Computed values

r²SCAN+rVV10 run on GdScO3(100) (Pnma) on a LaGaO3(001) (Pnma) substrate finished: work of separation = 3.02 J/m², shortest distance across = 1.98 Å, interface dipole = -0.250 eV
r²SCAN run on Hf2CuAl [#38] finished: nearest neighbours (Cu–Al) = 2.50 Å, nearest neighbours (Hf–Cu) = 2.81 Å, nearest neighbours (Hf–Al) = 2.83 Å
r²SCAN run on Ba4ScNb3O12 [#229] finished: electrons per atom (filled shells, O 2p) = 5.0, band centre from the Fermi level (filled shells, O 2p) = -5.28 eV
HSE run on alpha-Al2O3, fluorine atom occupying an oxygen lattice site adjacent to an aluminum vacancy (remark: F_O–v_Al(+3) can rearrange into a lower defect; the host may rearrange around F_O–v_Al(+3); v_Al(+3) can rearrange into a lower defect; the host may rearrange around v_Al(+3); v_Al can rearrange into a lower defect) finished: binding energy (positive if they attract) (Fermi level at the valence band's top) = 0.26 eV